{"compound": "Sn7Ge6Si3", "space_group": "Pm", "method": "GFN1-xTB (tight binding)", "volume of the conventional unit cell [Å³]": 438.8, "number of formula units Z": 1}
{"compound": "Zn5Te4S", "space_group": "P3m1", "method": "r2SCAN+rVV10", "unit cell volume [Å³]": 526.6, "number of atoms in the cell": 20}
{"compound": "Pb2CdSnTe4", "space_group": "R-3m", "method": "DFT-PBEsol", "volume of the conventional unit cell (hexagonal axes, Z = 3) [Å³]": 747.6}
{"compound": "AlSiTe", "space_group": "R-3m", "method": "r2SCAN+rVV10", "cell volume V (hexagonal axes) [Å³]": 488.2, "number of formula units Z": 6}
{"compound": "PdCoNi", "space_group": "P3m1", "method": "EAM (force field)", "cell volume V [Å³]": 37.65, "number of formula units Z": 1}
{"compound": "MgMn2O4", "space_group": "R3m", "method": "PET-OMat-S (machine-learned potential)", "remark": "not the ground state", "conventional cell volume (hexagonal axes) [Å³]": 469.1, "number of formula units Z": 6}
{"compound": "ScHfAg", "space_group": "P21/m", "method": "DFT-r2SCAN", "conventional cell volume (6 atoms) [Å³]": 124.0, "volume per atom [Å³]": 20.67}
{"compound": "LuBiO3", "space_group": "R3c", "method": "r2SCANh", "volume of the conventional unit cell (hexagonal axes) [Å³]": 460.5, "number of atoms in the cell": 30}
{"compound": "YAuCd", "space_group": "P4/mmm", "method": "DFT-PBEsol", "cell volume V [Å³]": 129.1, "number of atoms in the cell": 6, "volume per atom [Å³]": 21.51}
{"compound": "LaYGaIn", "space_group": "F-43m", "method": "HSE12", "volume of the conventional unit cell (16 atoms) [Å³]": 429.7}
{"compound": "ordered ZnSiP1.5Sb0.5", "space_group": "C2", "method": "PET-OMat-S (machine-learned potential)", "volume of the conventional unit cell [Å³]": 340.7, "number of atoms in the cell": 16, "volume per atom [Å³]": 21.30}
{"compound": "Ti2S3Se", "space_group": "Pm", "method": "r2SCAN+rVV10", "cell volume [Å³]": 120.1, "number of formula units Z": 1, "volume per atom [Å³]": 20.02}
{"compound": "MgZnO2", "space_group": "P3m1", "method": "MACE-MPA-0 (machine-learned potential)", "cell volume V [Å³]": 49.04, "number of formula units Z": 1}
{"compound": "NiAs-type MgTe", "space_group": "P63/mmc", "method": "revPBE", "conventional cell volume [Å³]": 109.3, "number of atoms in the cell": 4}
{"compound": "CaHfO3", "space_group": "R-3c", "method": "DFT-PBEsol", "unit cell volume (hexagonal axes, Z = 6) [Å³]": 381.7}
{"compound": "CuAl8", "space_group": "I4/mmm", "method": "DFT-r2SCAN", "unit cell volume (Z = 2) [Å³]": 275.9, "volume per atom [Å³]": 15.33}
{"compound": "ordered ZrS1.5Se0.5", "space_group": "P3m1", "method": "PET-OMAD-S+D3(BJ) (machine-learned potential)", "cell volume V (6 atoms) [Å³]": 125.8, "volume per atom [Å³]": 20.96}
{"compound": "Si-wadeite (K2Si4O9)", "method": "DFT-r2SCAN", "unit cell volume [Å³]": 361.2, "number of atoms in the cell": 30}
{"compound": "ordered GaP0.5As0.5", "space_group": "F-43m", "method": "DFT (LDA)", "unit cell volume (64 atoms) [Å³]": 1328}
{"compound": "ordered Sn0.5Si0.5O2", "space_group": "F-43m", "method": "SevenNet-0+D3(BJ) (machine-learned potential)", "cell volume V [Å³]": 544.6, "number of atoms in the cell": 24}
{"compound": "Au2ZnGeS3Te", "space_group": "Cm", "method": "DFT-r2SCAN", "unit cell volume [Å³]": 376.0, "number of atoms in the cell": 16, "volume per atom [Å³]": 23.50}
{"compound": "BeAgAuSiS4", "space_group": "I-4", "method": "DFT-PBEsol", "volume of the conventional unit cell (Z = 2) [Å³]": 294.9, "volume per atom [Å³]": 18.43}
{"compound": "InGa3Sb4", "space_group": "Amm2", "method": "PET-OMat-S (machine-learned potential)", "cell volume [Å³]": 506.7, "number of formula units Z": 2, "volume per atom [Å³]": 31.67}
{"compound": "Sr4WN4Cl2", "space_group": "P21/m", "method": "DFT-r2SCAN", "unit cell volume (Z = 2) [Å³]": 484.4}
{"compound": "RhReAs2Te2", "space_group": "P21", "method": "DFT-r2SCAN", "cell volume V (12 atoms) [Å³]": 245.9}
{"compound": "Cs3CdBr5", "space_group": "I4/mcm", "method": "DFT-PBEsol", "conventional cell volume [Å³]": 1417, "number of formula units Z": 4, "volume per atom [Å³]": 39.36}
{"compound": "IrNi3Ge2Si2", "space_group": "Pm", "method": "DFT-PBE", "unit cell volume (8 atoms) [Å³]": 109.9}
{"compound": "CuNi2SnTe2", "space_group": "P63/mmc", "method": "DFT-r2SCAN", "cell volume V [Å³]": 224.9, "number of atoms in the cell": 12}
{"compound": "ordered Ag2Si0.5Ge0.5Te3", "space_group": "Cm", "method": "r2SCAN+rVV10", "conventional cell volume (24 atoms) [Å³]": 729.0}
{"compound": "Li4ZnIrO6", "space_group": "Cm", "method": "DFT-r2SCAN", "conventional cell volume (Z = 2) [Å³]": 233.3, "volume per atom [Å³]": 9.720}
{"compound": "PaGeTe", "space_group": "I4/mmm", "method": "DFT-r2SCAN", "volume of the unit cell (Z = 4) [Å³]": 302.9, "volume per atom [Å³]": 25.24}
{"compound": "Zr4TaC5", "space_group": "I4/m", "method": "r2SCAN+SOC", "unit cell volume (20 atoms) [Å³]": 252.0}